First-principles data

K3Yb(SO4)3 in Cc; r2SCAN meta-GGA; net magnetic moment μ 0.05 Bohr magnetons per atom
Ag$_2$SiTe$_4$Zn in I$\bar{4}$, no. 82; r2SCAN meta-GGA; net magnetic moment μ 0.00 Bohr magnetons per atom
Ni2Cu3 in R-3m; DFT-LDA; net magnetic moment μ 0.00 Bohr magnetons per atom
iron aluminum germanide Fe$_3$AlGe in R$\bar{3}$m, no. 166, (10$\bar{1}$1) surface, 16.8 Å thick film; HSE06 hybrid DFT; net magnetic moment μ 1.49 Bohr magnetons per atom
Ca6Au in P21/m; r2SCAN meta-GGA; net magnetic moment μ 0.00 Bohr magnetons per atom
Hf2FeGe2 in C2/m; r2SCAN meta-GGA; net magnetic moment μ 0.00 Bohr magnetons per atom
copper cobalt selenide Cu$_2$CoSe$_4$ in Imma, no. 74; r2SCAN meta-GGA; net magnetic moment μ 0.00 Bohr magnetons per atom
lanthanum cobalt arsenide La$_2$Co$_3$As$_4$ in P$\bar{4}$m2, no. 115; r2SCAN meta-GGA; net magnetic moment μ 0.10 Bohr magnetons per atom
Ti5CoZn4 in P4/mmm; r2SCAN meta-GGA; net magnetic moment μ 0.15 Bohr magnetons per atom
CuF$_3$Hf$_{15}$O$_{45}$Sr$_{16}$ in R3, no. 146; r2SCAN meta-GGA; net magnetic moment μ 0.00 Bohr magnetons per atom
potassium silver iron fluoride K$_2$AgFeF$_6$ in R$\bar{3}$, no. 148; r2SCAN+U; net magnetic moment μ 0.00 Bohr magnetons per atom
LuScNi4B4C2 in P4/mmm; r2SCAN meta-GGA; net magnetic moment μ 0.00 Bohr magnetons per atom
Cs12S3I5 in P-1; r2SCAN+rVV10; net magnetic moment μ 0.00 Bohr magnetons per atom
cubanite (CuFe2S3) in Pnma; MS2 (remark: in its own antiferromagnetic order); net magnetic moment μ 0.00 Bohr magnetons per atom
InTeBr in P3m1; r2SCAN+rVV10; net magnetic moment μ 0.00 Bohr magnetons per atom
Fe-Ni-Pt compound Fe$_2$NiPt$_5$ in Pbam, no. 55; r2SCAN meta-GGA; net magnetic moment μ 1.25 Bohr magnetons per atom
Sr-Ca-Sn compound SrCaSn in Pnma, no. 62; HSE06 hybrid DFT; net magnetic moment μ 0.00 Bohr magnetons per atom
Cr2(CN2)3 in R-3c; r2SCAN meta-GGA; net magnetic moment μ 0.55 Bohr magnetons per atom
rubidium nickel hydride RbNiH in Cmcm, no. 63; r2SCAN+rVV10; net magnetic moment μ 0.03 Bohr magnetons per atom
titanium molybdenum iridium oxide TiMoIrO$_9$ in P4mm, no. 99; HSE06 hybrid DFT (remark: doubtful: the cell isn't fully relaxed); net magnetic moment μ 0.01 Bohr magnetons per atom
rock-salt SSc; r2SCAN+rVV10; net magnetic moment μ 0.00 Bohr magnetons per atom
gadolinium ytterbium selenide GdYbSe$_3$ in Cmcm, no. 63; r2SCAN+rVV10; net magnetic moment μ 0.00 Bohr magnetons per atom
SnC2H6F2 in P21/c; r2SCAN+rVV10; net magnetic moment μ 0.00 Bohr magnetons per atom
titanium germanide Ti$_3$Ge in I$\bar{4}$, no. 82; r2SCAN meta-GGA; net magnetic moment μ 0.00 Bohr magnetons per atom
vanadium manganese phosphide VMnP$_2$ in P$\bar{3}$m1, no. 164; r2SCAN meta-GGA; net magnetic moment μ 0.00 Bohr magnetons per atom
NaMnBO3 in C2/c; r2SCAN+U; net magnetic moment μ 0.00 Bohr magnetons per atom
Ni-Ru-Ga compound NiRu$_3$Ga$_4$ in Pmmm, no. 47; r2SCAN+rVV10; net magnetic moment μ 0.00 Bohr magnetons per atom
francium zinc manganese fluoride FrZnMnF$_6$ in Imma, no. 74; r2SCAN+U; net magnetic moment μ 0.00 Bohr magnetons per atom
cesium scandium cobalt bromide Cs$_2$ScCoBr$_6$ in P$\bar{3}$m1, no. 164, (10$\bar{1}$0) surface, 19.7 Å thick film; DFT (PBEsol); net magnetic moment μ 0.20 Bohr magnetons per atom
KInS2 in C2/c; HSE06+D3; net magnetic moment μ 0.00 Bohr magnetons per atom
Ag$_8$In$_8$OTe$_{15}$ in C2, no. 5; r2SCAN meta-GGA; net magnetic moment μ 0.00 Bohr magnetons per atom
Sc-Ti-Ru-Co compound ScTiRuCo in P4mm, no. 99; DFT (PBEsol); net magnetic moment μ 0.04 Bohr magnetons per atom